Simulation summary

Measurements on K (Im-3m) find a C44 of 1.88 GPa (bcc, single crystal, 295 K, adiabatic) and a Poisson's ratio of 0.35 (bcc, polycrystal, derived from measured elastic moduli). We ran PBEsol on K (space group Im-3m) and found that its single-crystal elastic constant C44 is 2.90 GPa and its VRH Poisson's ratio is 0.342.
We ran SevenNet-0 (machine-learned potential) on the (1 1 1) facet of silicon (Si) (9.4-Å-thick slab passivated with hydrogen) and found that its surface formation energy with respect to the bulk and H$_2$ molecules is -0.035 J m⁻².
When Mn$_5$Se$_2$S$_3$ (space group R3m) is calculated with HSE06, the computed energy gap is 3.09 eV.
When YThGa$_4$ (space group P6/mmm) is calculated with r2SCAN, the volumetric mass density is 7.73 g/cm3, the E$_{hull}$ (compound itself excluded from the hull) is 5 meV/atom, the energy of cohesion is 4.32 eV per atom and the DOS at the Fermi level is 0.35 per eV per atom.
We ran a learned potential, on a structure that the potential relaxed and DFT didn't on CaY2ZrO6 (space group R3) and found that its MLIP-relaxed volume (no DFT relaxation) is 13.92 Å^3/atom, its MLIP formation energy (MLIP-relaxed structure, no DFT relaxation) is -3.784 eV per atom and its energy relative to competing phases from a machine-learning potential, on a geometry optimized with the potential but not with DFT is 45 meV/atom.
We ran r2SCAN on Tl$_4$OBr$_2$ (space group I4/mmm) and found that its magnetic moment per atom is 0.00 Bohr magnetons per atom.
When Mn$_4$FeIr (space group P4mm) is calculated with r2SCAN, the maximum local magnetic moment is 3.88 μ_B, the spontaneous magnetization is 0.42 T and the modulus of the electron spin polarization P(E$_F$) is 15 %.
We ran r2SCAN+rVV10 on RbBeP (space group Cmce) and found that its magnetic moment per atom is 0.00 Bohr magnetons per atom.